At the r²SCANh level, cubic AgNbO3 (Pm-3m, no. 221) shows a magnetic moment per formula unit of 0.00 μB.
According to r²SCAN+rVV10, α-BBO (BaB2O4) has a magnetic moment of 0.00 μB/formula unit.
At the r²SCAN level, BaPtSi (P-6m2) shows a total magnetic moment of 0.00 μB/formula unit.
According to GGA-PBE, tetragonal CdHgNi4O8 (I-4m2, no. 119) (remark: another spin order may be lower) has a net moment per formula unit of 3.90 μB.
According to r²SCAN, hexagonal EuAuAs (P6_3/mmc, no. 194) has a total spin moment per formula unit of 7.0 μB.
At the DFT-LDA level, cubic Cr3Si (Fm-3m, no. 225) shows a net magnetic moment of 0.00 μB/formula unit.
According to r²SCAN, monoclinic BiFeO3 (P2/c, no. 13) has a magnetic moment of 0.00 μB per formula unit.
At the r²SCAN+U level, monoclinic Al2V4O9 (C2/c, no. 15) shows a magnetic moment per formula unit of 0.00 μB.
At the r²SCAN level, triclinic Na6VF12 (P-1, no. 2) shows a total magnetic moment of 0.00 μB/formula unit.
At the r²SCAN level, orthorhombic Ca3Pd6Bi5 (Pmmn, no. 59) shows a net magnetic moment per f.u. of 0.00 μ_B.
According to r²SCAN+rVV10, KBrF (I4/mmm) has a total spin moment per formula unit of 0.00 μB.
At the r²SCAN level, NiHg4 (Im-3m) shows a total magnetic moment of 0.00 μB/formula unit.